CaCdOTe (space group P6$_{3}$mc, no. 186)
functional: SG4
elastic Debye temperature: 241.7 K

Sc2PdCu2 (space group P4/mbm)
functional: DFT-r2SCAN
colour CIELAB (L*): 73
colour CIELAB (a*): 13
colour CIELAB (b*): 4
colour CIELAB (C*): 14

RbAlP2Se7 (space group C2)
functional: DFT-HSE06
calculated least direct gap: 2.40 eV
calculated band gap with spin-orbit coupling: 2.39 eV

amorphous Sb28Ge21Si6Te45
functional: r2SCAN+rVV10
remark: a learned potential made the glass; this method failed its lab check; its conductivities tend to be low
Allen-Feldman thermal conductivity (100 K): 0.136 W/(m K)
Allen-Feldman thermal conductivity (150 K): 0.141 W/(m K)
Allen-Feldman thermal conductivity (200 K): 0.143 W/(m K)
Allen-Feldman thermal conductivity (250 K): 0.144 W/(m K)
Allen-Feldman thermal conductivity (400 K): 0.145 W/(m K)
Allen-Feldman thermal conductivity (500 K): 0.145 W/(m K)

Tl$_{3}$TeCl (space group C2/m, no. 12)
functional: DFT (LDA)
lowest optical phonon at the zone centre (negative if imaginary): 17.05 cm⁻¹

Nb(110) on a Sc$_{2}$O$_{3}$(110) substrate
functional: r2SCAN+rVV10
spacing: 1.94 Å

SrYAuSe$_{3}$ (space group P2$_{1}$/m, no. 11)
functional: r2SCAN + SOC
remark: The undoped crystal's own electrons and holes change the coefficient by 10 μV/K or more up to 10¹⁹ per cm³ at 600 K and up to 10¹⁹ at 900 K, and the second set's often at heavier doping and lower temperature too. Those values, of which some even have their sign reversed, hang on the gap, and on giving electrons and holes the same relaxation time. r2SCAN usually makes a gap too narrow. HSE06 gives these bands a gap of 0.91 eV
undoped Seebeck coefficient (best conducting, 600 K): 25 μV/K
undoped Seebeck coefficient (best conducting, 900 K): 26 μV/K
undoped Seebeck coefficient (second, 300 K): -585 μV/K
undoped Seebeck coefficient (second, 600 K): -394 μV/K
undoped Seebeck coefficient (second, 900 K): -325 μV/K

BaCuSn$_{2}$ (space group Cmcm, no. 63), Mössbauer hyperfine parameters of 119Sn
functional: DFT-r2SCAN
isomer shift against CaSnO3 or SnO2 (Sn): 2.13 mm/s
quadrupole splitting (Sn): -0.51 mm/s
field gradient Vzz (Sn): 6.09 ×10²¹ V/m²
field gradient's asymmetry (Sn): 0.14

C$_{17}$H$_{17}$BrO$_{4}$ (space group P-1, no. 2)
functional: DFT-HSE06
calculated least direct gap: 4.24 eV
calculated band gap with spin-orbit coupling: 4.22 eV

a-Si$_{0.62}$B$_{0.38}$O$_{1.81}$
functional: r2SCAN+rVV10
remark: a learned potential made the glass
density: 2.091 g/cm³
Young's modulus: 46.170 GPa
mean coordination of the cations: 3.614
mean bond length: 1.539 Å
formation energy: -2.817 eV/atom

InNb$_{3}$O$_{9}$(001) (space group P2$_{1}$, no. 4), 2 O termination above In, O and O
functional: DFT-r2SCAN
filled surface states above valence top: 0.38 eV
tensile surface stress averaged over directions: -1.5 N/m

Cu$_{3}$In$_{2}$GaSe$_{6}$(20-1) (space group C2, no. 5), Se termination above Cu$_{3}$In$_{3}$Se$_{4}$, from the bulk band edges
functional: DFT-HSE06
surface electron affinity: 4.64 eV